DFT results

Task: estimate the DFT-PBEsol result for monoclinic ordered Ge<sub>0.75</sub>Si<sub>0.25</sub> (#12) (remark: doubtful).
Answer: effective mass of electrons 0.17 m_e

Q: What does DFT-r2SCAN give for BaMgO2 (P4/nmm)?
A: The effective mass of electrons is 0.53 m_e.

Q: What does optB86b-vdW give for GaAl2P2Sb (Cm)?
A: The effective mass of electrons is 0.22 m_e.

Task: estimate the BLYP result for trigonal Cd<sub>2</sub>HgMg<sub>3</sub>Se<sub>6</sub> (#156) (under 8 GPa pressure).
Answer: effective mass of electrons 0.12 m_e

Task: estimate the r2SCAN+D3(BJ) result for a two-dimensional crystal of monoclinic Cl<sub>4</sub>NaOTa (#12) (2-layer) (remark: doubtful: the cells may differ in a second way, such as a distortion that only some of them made, so their differences needn't come from the stated change).
Answer: effective mass of electrons 0.98 m_e

Task: estimate the r2SCAN+rVV10 result for C17H19NO2S (Cc).
Answer: effective mass of electrons 26.00 m_e

Task: estimate the DFT-r2SCAN result for monoclinic Ba<sub>2</sub>BiO<sub>4</sub> (#5).
Answer: effective mass of electrons 0.42 m_e

Task: estimate the DFT-r2SCAN result for Al2O3 (Pm).
Answer: effective mass of electrons 0.45 m_e

Task: estimate the DFT-r2SCAN result for triclinic Ag<sub>4</sub>Mo<sub>5</sub>O<sub>17</sub> (#2).
Answer: effective mass of electrons 4.50 m_e

Q: What does DFT-r2SCAN give for Ba4PtTi2O10 (Cmce)?
A: The effective mass of electrons is 1.90 m_e.

Q: What does r2SCAN+rVV10 give for triclinic C<sub>19</sub>H<sub>13</sub>N (#2)?
A: The effective mass of electrons is 3.20 m_e.

Task: estimate the DFT-r2SCAN result for KH3PO3F (P21/c).
Answer: effective mass of electrons 2.20 m_e